## Pt6AlGe [I-42m]
r2SCAN results
conventional cell volume (16 atoms): 240.3 Å³

## CaLa$_{2}$Zn [P4/mmm, tetragonal]
mBEEF results
conventional cell volume: 135.9 Å³
number of atoms in the cell: 4

## MgAu2Al [Fm-3m]
r2SCAN results
conventional cell volume (16 atoms): 266.6 Å³

## ReNiPt$_{4}$Ga$_{2}$ [R$\bar{3}$m, rhombohedral]
PBEsol results
conventional cell volume (hexagonal axes): 344.6 Å³
number of atoms in the cell: 24
volume per atom: 14.36 Å³

## FeCoNiAl [P4mm]
PBEsol results
conventional cell volume: 45.33 Å³
number of atoms in the cell: 4

## B2 RuZr
r2SCAN results
conventional cell volume: 34.64 Å³
number of atoms in the cell: 2
volume per atom: 17.32 Å³

## Be$_{3}$Zn$_{3}$TeSe$_{5}$ [Cm, monoclinic]
PBEsol results
remark: doubtful: it relaxed to a cell whose proportions differ from the given one's by over 8%
conventional cell volume (Z = 2): 491.2 Å³
volume per atom: 20.47 Å³

## Nb3Te [P4/nmm]
rev-vdW-DF2 results
conventional cell volume (Z = 2): 164.6 Å³
volume per atom: 20.57 Å³

## NaY6Bi2MgTe6 [P3m1]
r2SCAN+rVV10 results
conventional cell volume (Z = 1): 489.1 Å³
volume per atom: 30.57 Å³

## spinel CdY$_{2}$S$_{4}$
SCAN results
conventional cell volume (56 atoms): 1415 Å³

## VW$_{2}$N$_{3}$ [R32, rhombohedral]
LDA results
conventional cell volume (hexagonal axes, Z = 3): 169.4 Å³

## Sc$_{2}$Ag$_{3}$Ga$_{2}$ [Cmmm, orthorhombic]
r2SCAN results
conventional cell volume: 254.4 Å³
number of formula units Z: 2

## fluorite-type platinum dialuminide [Fm$\bar{3}$m, cubic]
PET-OMAD-S (machine-learned potential) results
conventional cell volume (12 atoms): 204.9 Å³

## CaSnZnO$_{3}$ [P4mm, tetragonal]
LDA results
conventional cell volume: 177.1 Å³
number of formula units Z: 2

## Ta2CuPdAl2 [C2/m]
HISS results
conventional cell volume: 178.5 Å³
number of atoms in the cell: 12

## D03 WTa$_{3}$
PBEsol results
conventional cell volume: 273.4 Å³
number of formula units Z: 4

## ScZrIr$_{2}$ [C2/m, monoclinic]
HSE06 results
conventional cell volume: 136.8 Å³
number of formula units Z: 2

## ordered Sc$_{0.75}$In$_{0.25}$N [C2/c, monoclinic]
r2SCAN results
conventional cell volume: 376.9 Å³
number of atoms in the cell: 32

## Mg$_{2}$Y$_{3}$Lu [P4/mmm, tetragonal]
HSE06 results
conventional cell volume: 176.5 Å³
number of atoms in the cell: 6

## CdYAl [P6$_{3}$/mmc, hexagonal]
HSE06 results
conventional cell volume: 138.2 Å³
number of formula units Z: 2

## Pb4SSe2Te [R3m]
PBE0 results
conventional cell volume (hexagonal axes): 717.1 Å³
number of formula units Z: 3

## RhTeCl [Pmmn, orthorhombic]
r2SCAN+rVV10 results
conventional cell volume (6 atoms): 139.5 Å³

## SrMgZn$_{2}$Ge$_{2}$ [P$\bar{3}$m1, trigonal]
r2SCAN results
conventional cell volume: 124.7 Å³
number of atoms in the cell: 6
volume per atom: 20.79 Å³

## Y$_{2}$Ir$_{2}$In [Immm, orthorhombic]
vdW-DF2 results
conventional cell volume (10 atoms): 233.6 Å³

## niobium iron antimonide half-Heusler
r2SCAN results
conventional cell volume (12 atoms): 208.0 Å³

## Nb$_{3}$TiC$_{2}$Ge$_{2}$ [P3m1, trigonal]
PBEsol results
conventional cell volume (Z = 1): 110.3 Å³

## UAg2Si2 [I4/mmm]
r2SCAN results
conventional cell volume (Z = 2): 187.4 Å³

## Ba$_{2}$H$_{3}$Cl [P$\bar{3}$m1, trigonal]
r2SCAN results
conventional cell volume: 123.7 Å³
number of atoms in the cell: 6

## Li$_{2}$BeBCN [P$\bar{6}$m2, hexagonal]
r2SCAN results
conventional cell volume (Z = 1): 45.90 Å³

## galena (PbS) [Fm-3m]
PBE results
conventional cell volume: 216.5 Å³
number of formula units Z: 4
volume per atom: 27.07 Å³

## kesterite silver zinc tin sulfide
r2SCAN results
conventional cell volume (Z = 2): 367.7 Å³

## ordered InGa$_{0.5}$Al$_{0.5}$Se$_{3}$ [R3, rhombohedral]
PBEsol results
conventional cell volume (hexagonal axes): 690.6 Å³
number of atoms in the cell: 30